{"formula": "(100) Pd2Sc2Sn surface", "sg": "#127", "case": "thickness t = 7.5 Å", "xc": "PBEsol+DMFT", "Sommerfeld parameter γ [mJ/(mol K²)]": 5.230}
{"formula": "Co2IrV", "sg": "#123", "xc": "DFT (r2SCAN)", "E above hull [meV per atom]": 79, "cohesive energy [eV/atom]": 5.54, "total DOS at the Fermi energy [per eV per atom]": 0.64, "bare linear specific-heat coefficient γ_b [mJ/(mol K²)]": 6.04, "density [g/cc]": 12.45, "formation energy with SOC [eV/atom]": -0.225}
{"formula": "Pa2PuS3", "sg": "C2/m", "xc": "DFT (r2SCAN)", "E above hull [meV per atom]": 2, "cohesive energy [eV/atom]": 6.02, "total DOS at the Fermi energy [per eV per atom]": 1.19, "bare linear specific-heat coefficient γ_b [mJ/(mol K²)]": 16.86, "density [g/cc]": 10.36, "formation energy with SOC [eV/atom]": -1.877}
{"formula": "CoCuRu2Ta4", "sg": "#38", "xc": "PBEsol+DMFT", "Sommerfeld parameter γ [mJ/(mol K²)]": 37.112}
{"formula": "Pd3SbSr", "sg": "#74", "xc": "DFT (r2SCAN)", "E above hull [meV per atom]": 54, "cohesive energy [eV/atom]": 3.99, "total DOS at the Fermi energy [per eV per atom]": 0.37, "bare linear specific-heat coefficient γ_b [mJ/(mol K²)]": 4.40, "density [g/cc]": 7.73, "formation energy with SOC [eV/atom]": -0.660}
{"formula": "FeO4V2", "sg": "#88", "xc": "r²SCAN+U", "Cv (T = 50 K) [J/(mol K)]": 14.0, "Cv (T = 100 K) [J/(mol K)]": 45.5, "Cv (T = 200 K) [J/(mol K)]": 102.9, "Cv (T = 298 K) [J/(mol K)]": 133.0, "Cv (T = 600 K) [J/(mol K)]": 162.4, "Cv (T = 1000 K) [J/(mol K)]": 170.1}
{"formula": "B1 calcium monotelluride (CaTe)", "xc": "DFT (r2SCAN)", "mean coefficient of linear thermal expansion at room temperature [10⁻⁶/K]": 15.01, "thermodynamic Grüneisen parameter γ_th at room temperature": 1.470, "isobaric heat capacity at room temperature [J/(mol K)]": 49.20, "entropy at 298.15 K [J/(mol K)]": 80.52, "lab value": "standard entropy 80.8 J/(mol K) (B1, 298.15 K)"}
{"formula": "Al2Ba3Ge2", "sg": "#71", "xc": "DFT (r2SCAN)", "vibrational entropy at 50 K [J/(mol K)]": 47.6, "vibrational entropy at 100 K [J/(mol K)]": 121.8, "vibrational entropy at 200 K [J/(mol K)]": 223.3, "vibrational entropy at 298 K [J/(mol K)]": 288.4, "vibrational entropy at 600 K [J/(mol K)]": 408.1, "vibrational entropy at 1000 K [J/(mol K)]": 496.3}
{"formula": "Al2FeMnPt2Ti2", "sg": "#115", "xc": "DFT (r2SCAN)", "E above hull [meV per atom]": 24, "cohesive energy [eV/atom]": 5.21, "total DOS at the Fermi energy [per eV per atom]": 0.18, "bare linear specific-heat coefficient γ_b [mJ/(mol K²)]": 3.28, "density [g/cc]": 9.85, "formation energy with SOC [eV/atom]": -0.732}
{"formula": "B4Ru5Zr2", "sg": "#55", "xc": "DFT (r2SCAN)", "E above hull [meV per atom]": 0.0, "cohesive energy [eV/atom]": 6.75, "total DOS at the Fermi energy [per eV per atom]": 0.36, "bare linear specific-heat coefficient γ_b [mJ/(mol K²)]": 9.3, "density [g/cc]": 9.28}
{"formula": "CoNiS4", "sg": "#14", "xc": "PBEsol+DMFT at 600 K with a fixed double counting", "magnetic-ion contribution to the states at the poorer edge of the DMFT gap (0 if there is no gap or a wide band sets it) [%]": 0.00, "electronic heat capacity coefficient by DMFT [mJ/(mol K²)]": 25.92}
{"formula": "Dy3GaS6", "sg": "#36", "xc": "first-order quasi-harmonic phonons in HSE06 (with r²SCAN's k-mesh correction)", "Reuss bound on the bulk modulus at room temperature calculated with the HSE06 hybrid functional [GPa]": 66.2, "average linear CTE (300–1000 K, HSE06) [10⁻⁶/K]": 11.1, "HSE06 direction-averaged linear CTE at room temperature [10⁻⁶/K]": 10.5, "mode-averaged Gruneisen parameter ⟨γ⟩ from HSE06 at room temperature": 1.29, "specific heat at constant pressure at room temperature calculated with HSE06 [J/(mol K)]": 231, "HSE06 thermal pressure coefficient at room temperature [MPa/K]": 2.14}
{"formula": "Y3Co6Ga2", "sg": "Im-3m", "xc": "DFT (r2SCAN)", "E above hull [meV per atom]": 75, "cohesive energy [eV/atom]": 4.48, "total DOS at the Fermi energy [per eV per atom]": 0.97, "bare linear specific-heat coefficient γ_b [mJ/(mol K²)]": 25.3, "density [g/cc]": 7.17}
{"formula": "Pt2RbTe3", "sg": "#166", "xc": "r²SCAN+rVV10, harmonic", "max. phonon freq. (r2SCAN) [cm⁻¹]": 188, "vib. entropy (298 K, r2SCAN) [J/(mol K)]": 261.6, "largest imaginary phonon frequency (r2SCAN, given as negative, 0 if none) [cm⁻¹]": 0, "r2SCAN rms vibrational amplitude of Te per Cartesian direction at 0 K [angstrom]": 0.038, "Te phonon band center from r2SCAN [cm⁻¹]": 130, "mean force constant of Te (r2SCAN) [N/m]": 144}
{"formula": "BGe3V5", "sg": "#193", "xc": "DFT (r2SCAN)", "vibrational entropy at 50 K [J/(mol K)]": 7.2, "vibrational entropy at 100 K [J/(mol K)]": 43.2, "vibrational entropy at 200 K [J/(mol K)]": 134.1, "vibrational entropy at 298 K [J/(mol K)]": 205.2, "vibrational entropy at 600 K [J/(mol K)]": 350.1, "vibrational entropy at 1000 K [J/(mol K)]": 461.7}
{"formula": "Ca3Pd2Al9", "sg": "Immm", "xc": "DFT (r2SCAN)", "E above hull [meV per atom]": 66, "cohesive energy [eV/atom]": 3.84, "total DOS at the Fermi energy [per eV per atom]": 0.32, "bare linear specific-heat coefficient γ_b [mJ/(mol K²)]": 10.6, "density [g/cc]": 3.54}